Computed values

| Compound | Symmetry | Method | Remark | Result |
|---|---|---|---|---|
| V4N2PAs | P-6m2 | PET-OMat-S (machine-learned potential) | - | unit cell volume (Z = 1) 91.77 Å³ |
| Ti3Pt intermetallic | Pm-3n, #223 | r2SCAN | - | conventional cell volume 126.9 Å³; number of formula units Z 2 |
| Pb2BiBr | R-3m | PET-MAD-S 1.6 (machine-learned potential) | - | cell volume (hexagonal axes, 12 atoms) 428.4 Å³ |
| ScGa3O6 | R3 | r2SCAN | - | unit-cell volume (hexagonal axes, 30 atoms) 304.2 Å³ |
| Th2N2ClF | P4mm, #99 | r2SCAN+rVV10 | - | cell volume (Z = 1) 107.3 Å³ |
| hafnium tungsten carbide (Hf2WC3) | I4/mmm, #139 | MACE-MPA-0 (machine-learned potential) | - | volume of the conventional unit cell (Z = 2) 140.6 Å³; volume per atom 11.71 Å³ |
| Ba2CuP2 | Cmc21 | PBEsol | - | cell volume V (20 atoms) 564.1 Å³ |
| CsRbCu2Hf2N4 | I-42m, #121 | PBE | - | cell volume 388.4 Å³; number of formula units Z 2; volume per atom 19.42 Å³ |
| Rb3SbBr6 | Fm-3m | r2SCAN | - | unit-cell volume (Z = 4) 1719 Å³ |
| TiVNb16 intermetallic | C2/m, #12 | r2SCAN | - | cell volume V 637.0 Å³; number of atoms in the cell 36 |
| Ag4Al3 | I4/mmm | r2SCAN | - | unit cell volume (Z = 2) 230.9 Å³ |
| cooperite (PtS) | - | GFN1-xTB (tight binding) | doubtful: it relaxed to a cell whose proportions differ from the given one's by over 8% | unit cell volume (4 atoms) 74.54 Å³ |